DFT results

| Crystal | Symmetry | Theory | Remark | Result |
|---|---|---|---|---|
| Cr11Si5 | Pm-3m | r2SCAN+rVV10 | doubtful | unit cell volume (Z = 1) 189.2 Å³ |
| Y6OsI10 | P-1 | r2SCAN+rVV10 | - | cell volume V 627.5 Å³; number of formula units Z 1 |